DFT results

hawleyite (CdS) by PET-OMAD-S (machine-learned potential) -> shear modulus (VRH average) 16.64 GPa, E_Hill 45.69 GPa, elastic modulus C11 72.29 GPa, elastic modulus C12 53.92 GPa, elastic modulus C44 24.75 GPa, maximum phonon frequency at Γ (simulation cell) 279.1 cm-1; vs experimental value: CdS (hexagonal, P63mc): shear modulus 15 GPa (293 K, polycrystal average from single-crystal data), Young's modulus 42 GPa (293 K, polycrystal average from single-crystal data)
tetragonal Ba₂RuPbO₆ [P4/mmm] by DFT-PBEsol -> shear modulus (VRH average) 67.64 GPa, E_Hill 168.3 GPa, elastic modulus C11 224.6 GPa, elastic modulus C12 57.22 GPa, elastic modulus C13 52.43 GPa, elastic modulus C33 215.2 GPa
HfSc3N4 [Pm-3m] by DFT-PBEsol -> shear modulus (VRH average) 184.2 GPa, E_Hill 439.2 GPa, maximum phonon frequency at Γ (simulation cell) 539.0 cm-1, enthalpy of mixing ΔH_mix from the Fm3̄m end members HfN and ScN -75.15 meV atom⁻¹, VRH Poisson's ratio 0.192, polycrystalline P-wave velocity 8.385 km s⁻¹
trigonal ordered Hf₀.₅Zr₁.₅AlC [P3m1] by PET-OMat-S (machine-learned potential) -> shear modulus (VRH average) 86.33 GPa, E_Hill 209.7 GPa, elastic modulus C11 242.8 GPa, elastic modulus C12 69.38 GPa, elastic modulus C13 59.80 GPa, elastic modulus C33 237.5 GPa
trigonal HgZn₂S₃ [P3m1] by Stillinger-Weber (force field) -> shear modulus (VRH average) 27.02 GPa, E_Hill 73.36 GPa, elastic modulus C11 128.7 GPa, elastic modulus C12 66.12 GPa, elastic modulus C13 64.00 GPa, elastic modulus C33 126.5 GPa
antiperovskite Ti3InC [Pm-3m] by PET-OMAD-S (machine-learned potential) -> shear modulus (VRH average) 79.04 GPa, E_Hill 201.0 GPa, elastic modulus C11 283.4 GPa, elastic modulus C12 78.38 GPa, elastic modulus C44 66.37 GPa, VRH Poisson's ratio 0.272
cubic ordered Li₂Se₀.₂₅S₀.₇₅ [Pm3̄m] by DFT-PBE -> shear modulus (VRH average) 30.85 GPa, E_Hill 73.15 GPa, maximum phonon frequency at Γ (simulation cell) 498.7 cm-1, enthalpy of mixing ΔH_mix from the Fm3̄m end members Li₂S and Li₂Se 5.286 meV atom⁻¹, VRH Poisson's ratio 0.186, polycrystalline P-wave velocity 6.362 km s⁻¹
rhombohedral MgGeN₂ [R3m], -1.5% biaxial strain in the (0001) plane by DFT-PBEsol -> shear modulus (VRH average) 70.89 GPa, E_Hill 184.2 GPa, elastic modulus C11 288.2 GPa, elastic modulus C12 108.2 GPa, elastic modulus C13 65.50 GPa, elastic modulus C33 322.3 GPa
monoclinic AgAsBr₄ [C2/m] by MACE-MPA-0+D3(BJ) (machine-learned potential) -> shear modulus (VRH average) 7.72 GPa, E_Hill 20.05 GPa, VRH Poisson's ratio 0.298
tetragonal ordered Ba₀.₃₇₅Sr₀.₆₂₅ [I4/mmm] by DFT-PBEsol -> shear modulus (VRH average) 4.70 GPa, E_Hill 12.35 GPa, maximum phonon frequency at Γ (simulation cell) 98.42 cm-1, mixing enthalpy (reference states: Sr and Ba, both in space group Fm3̄m) 5.668 meV atom⁻¹, VRH Poisson's ratio 0.313, polycrystalline P-wave velocity 2.320 km s⁻¹
rock-salt SrSe by DFT-PBEsol -> shear modulus (VRH average) 29.27 GPa, E_Hill 72.32 GPa, elastic modulus C11 107.0 GPa, elastic modulus C12 14.83 GPa, elastic modulus C44 21.42 GPa
cubic LiGa₃ [Pm3̄m] by PET-OMAD-S (machine-learned potential) -> shear modulus (VRH average) 16.51 GPa, E_Hill 45.68 GPa, elastic modulus C11 93.28 GPa, elastic modulus C12 50.96 GPa, elastic modulus C44 13.98 GPa, VRH Poisson's ratio 0.383